LDA gives Ge2NiY (space group #38) a near-Fermi-level density of states (DOS, window half-width ≈ 0.2 eV) of 0.507 states/eV per atom and a Fermi-surface average of v_F of 3.526 10⁵ m/s. r2SCAN+rVV10 gives Nb3Se2Te4 (space group #156) (pressure: 2 GPa) a near-Fermi-level density of states (DOS, window half-width ≈ 0.2 eV) of 0.965 states/eV per atom.